First-principles data

| formula | space group | theory | bulk modulus B$_{0}$ [GPa] |
|---|---|---|---|
| AuPO4 | C2/c | DFT-PBEsol | 30 |
| Pd$_{4}$Na | I4/m | DFT-r2SCAN | 122 |
| YLa$_{5}$As$_{6}$ | C2/m | PET-OMAD-S (machine-learned potential) | 74 |
| Sn$_{2}$Cu$_{2}$ZrSc | P3m1 | DFT-r2SCAN | 101 |
| AlCe$_{3}$ | Pm$\bar{3}$m | DFT-r2SCAN | 38 |
| AlCu$_{2}$IrSc$_{4}$ | R$\bar{3}$m | DFT-r2SCAN | 106 |
| Cd$_{4}$S$_{2}$SeTe | P$\bar{4}$m2 | PET-MAD-S 1.6 (machine-learned potential) | 50 |
| BaPtAgSb2 | P4/nmm | r²SCAN+rVV10 | 78 |